calcium aluminum nitride (Ca₃Al₃N₅) (space group P-1, triclinic) by r²SCAN => heat capacity at constant volume (50 K) 21 J/(mol K), heat capacity at constant volume (100 K) 69 J/(mol K), heat capacity at constant volume (200 K) 150 J/(mol K), heat capacity at constant volume (298 K) 197 J/(mol K), heat capacity at constant volume (600 K) 250 J/(mol K), heat capacity at constant volume (1000 K) 265 J/(mol K)
barium magnesium aluminum nitride (BaMg₂Al₂N₄) (space group Cm, monoclinic) by r²SCAN => heat capacity at constant volume (50 K) 18.0 J/(mol K), heat capacity at constant volume (100 K) 53.1 J/(mol K), heat capacity at constant volume (200 K) 121.5 J/(mol K), heat capacity at constant volume (298 K) 162.0 J/(mol K), heat capacity at constant volume (600 K) 205.2 J/(mol K), heat capacity at constant volume (1000 K) 216.9 J/(mol K)
C₁₀H₆CoN₆NaO₈ (space group P-1, triclinic) by r2SCAN+rVV10 => heat capacity at constant volume (50 K) 74 J/(mol K), heat capacity at constant volume (100 K) 160 J/(mol K), heat capacity at constant volume (200 K) 278 J/(mol K), heat capacity at constant volume (298 K) 368 J/(mol K), heat capacity at constant volume (600 K) 560 J/(mol K), heat capacity at constant volume (1000 K) 672 J/(mol K)
Cu₂(CH₄N₂S)(CN)₂ (space group P2₁, monoclinic) by r²SCAN => heat capacity at constant volume (50 K) 53 J/(mol K), heat capacity at constant volume (100 K) 104 J/(mol K), heat capacity at constant volume (200 K) 169 J/(mol K), heat capacity at constant volume (298 K) 206 J/(mol K), heat capacity at constant volume (600 K) 260 J/(mol K), heat capacity at constant volume (1000 K) 294 J/(mol K)
CrMnAsO₆ (space group P4₂nm, tetragonal) by r2SCAN+U => heat capacity at constant volume (50 K) 7.2 J/(mol K), heat capacity at constant volume (100 K) 39.6 J/(mol K), heat capacity at constant volume (200 K) 108.0 J/(mol K), heat capacity at constant volume (298 K) 152.1 J/(mol K), heat capacity at constant volume (600 K) 200.7 J/(mol K), heat capacity at constant volume (1000 K) 215.1 J/(mol K)
Mg2Sc3CrS8 (space group R-3m) by r²SCAN => heat capacity at constant volume (50 K) 49 J/(mol K), heat capacity at constant volume (100 K) 155 J/(mol K), heat capacity at constant volume (200 K) 272 J/(mol K), heat capacity at constant volume (298 K) 309 J/(mol K), heat capacity at constant volume (600 K) 339 J/(mol K), heat capacity at constant volume (1000 K) 346 J/(mol K)
indium gallium nitride (InGa₂N₃) (space group Cmc2₁, orthorhombic) by r²SCAN => heat capacity at constant volume (50 K) 16.2 J/(mol K), heat capacity at constant volume (100 K) 44.4 J/(mol K), heat capacity at constant volume (200 K) 84.0 J/(mol K), heat capacity at constant volume (298 K) 109.2 J/(mol K), heat capacity at constant volume (600 K) 136.8 J/(mol K), heat capacity at constant volume (1000 K) 144.6 J/(mol K)
manganese gallium molybdenum oxide (MnGaMoO₆) (space group P4₂nm, tetragonal) by r2SCAN+U => heat capacity at constant volume (50 K) 11.7 J/(mol K), heat capacity at constant volume (100 K) 49.5 J/(mol K), heat capacity at constant volume (200 K) 120.6 J/(mol K), heat capacity at constant volume (298 K) 162.0 J/(mol K), heat capacity at constant volume (600 K) 205.2 J/(mol K), heat capacity at constant volume (1000 K) 216.9 J/(mol K)
barium magnesium copper phosphide (Ba₂Mg₂CuP₃) (space group P6₃/mmc, hexagonal) by r²SCAN => heat capacity at constant volume (50 K) 55.2 J/(mol K), heat capacity at constant volume (100 K) 117.6 J/(mol K), heat capacity at constant volume (200 K) 169.6 J/(mol K), heat capacity at constant volume (298 K) 184.8 J/(mol K), heat capacity at constant volume (600 K) 196.0 J/(mol K), heat capacity at constant volume (1000 K) 198.4 J/(mol K)
Sr₂P₇Br (space group P2₁3, cubic) by r²SCAN => heat capacity at constant volume (50 K) 75 J/(mol K), heat capacity at constant volume (100 K) 130 J/(mol K), heat capacity at constant volume (200 K) 193 J/(mol K), heat capacity at constant volume (298 K) 219 J/(mol K), heat capacity at constant volume (600 K) 241 J/(mol K), heat capacity at constant volume (1000 K) 246 J/(mol K)
ZnSr₂AsN (space group P2₁/m, monoclinic) by r²SCAN => heat capacity at constant volume (50 K) 38.5 J/(mol K), heat capacity at constant volume (100 K) 78.0 J/(mol K), heat capacity at constant volume (200 K) 105.5 J/(mol K), heat capacity at constant volume (298 K) 114.5 J/(mol K), heat capacity at constant volume (600 K) 122.0 J/(mol K), heat capacity at constant volume (1000 K) 123.5 J/(mol K)
Mg2MnTaO6 (space group P1) by r2SCAN+U => heat capacity at constant volume (50 K) 17 J/(mol K), heat capacity at constant volume (100 K) 61 J/(mol K), heat capacity at constant volume (200 K) 142 J/(mol K), heat capacity at constant volume (298 K) 186 J/(mol K), heat capacity at constant volume (600 K) 230 J/(mol K), heat capacity at constant volume (1000 K) 242 J/(mol K)